Calculated properties

r2SCAN meta-GGA run on Ti4RhN2 (I4/mmm) finished: ρ_calc = 6.29 g/cc, energy relative to the most stable decomposition products = 47 meV/atom, atomisation energy per atom = 6.21 eV per atom, electronic DOS g(E_F) = 0.66 per eV per atom
DFT (PBEsol) run on wurtzite boron phosphide (#186) finished: θ_D^el = 1067 K; vs lab value: BP (F-43m): Debye temperature 985 K
r2SCAN meta-GGA run on KNaEuNbO5 (P4/nmm) finished: net spin moment = 0.00 μB per atom
DFT (PBE) run on GaCoNd (#62) finished: ρ_calc = 7.94 g/cc, energy relative to the most stable decomposition products = 0 meV/atom, electronic DOS g(E_F) = 0.71 per eV per atom